According to vdW-DF-C09, Sc4Y2AlGaN8 (Fmmm) (remark: doubtful: it includes the strain energy of another functional's geometry) has an alloy formation enthalpy from the Pmmm parent compounds Sc2YGaN4 and Sc2YAlN4 of -1.999 meV atom⁻¹.